Calculated properties

[DFT (r2SCAN)] CaPd3Bi in Imma: reflectance at a wavelength of 450 nm = 53 %, reflectance at a wavelength of 550 nm = 55 %, reflectance at a wavelength of 633 nm = 58 %, reflectance at a wavelength of 650 nm = 59 %
[DFT (r2SCAN)] Ca2Rh5GaSi2 in P4/mbm: reflectance at a wavelength of 450 nm = 43 %, reflectance at a wavelength of 550 nm = 52 %, reflectance at a wavelength of 633 nm = 52 %, reflectance at a wavelength of 650 nm = 52 %
[DFT (r2SCAN)] Al2GaRh2NiTi3 in Amm2: reflectance at a wavelength of 450 nm = 57 %, reflectance at a wavelength of 550 nm = 54 %, reflectance at a wavelength of 633 nm = 55 %, reflectance at a wavelength of 650 nm = 55 %
[DFT (r2SCAN)] VTiCAs in P6_3mc: reflectance at a wavelength of 450 nm = 43 %, reflectance at a wavelength of 550 nm = 49 %, reflectance at a wavelength of 633 nm = 55 %, reflectance at a wavelength of 650 nm = 55 %
[DFT (r2SCAN)] PtDyP in P-6m2: reflectance at a wavelength of 450 nm = 36 %, reflectance at a wavelength of 550 nm = 41 %, reflectance at a wavelength of 633 nm = 47 %, reflectance at a wavelength of 650 nm = 47 %
[DFT (r2SCAN)] Al4YSr in F-43m: reflectance at a wavelength of 450 nm = 56 %, reflectance at a wavelength of 550 nm = 61 %, reflectance at a wavelength of 633 nm = 57 %, reflectance at a wavelength of 650 nm = 57 %
[DFT (r2SCAN)] InMg2N in R-3m: reflectance at a wavelength of 450 nm = 60 %, reflectance at a wavelength of 550 nm = 67 %, reflectance at a wavelength of 633 nm = 69 %, reflectance at a wavelength of 650 nm = 69 %
[r2SCAN+rVV10] Pd3RhTe8 in C2/m: reflectance at a wavelength of 450 nm = 67 %, reflectance at a wavelength of 550 nm = 69 %, reflectance at a wavelength of 633 nm = 69 %, reflectance at a wavelength of 650 nm = 69 %